DFT results

Q: What does MACE-MPA-0 (machine-learned potential) give for InAl2BSb4 (R3m)?
A: The unit-cell volume (hexagonal axes) is 684.7 Å³ and the number of atoms in the cell is 24.